Calculations on Ag6NiMg5 (Immm, orthorhombic) with r²SCAN yield a n(Ni 3d) per atom summed over filled states of 9.0, a band center ε_3d − EF of occupied Ni states of -0.99 eV, a n(Ag 4d) per atom summed over filled states of 9.9 and a band center ε_4d − EF of occupied Ag states of -5.30 eV.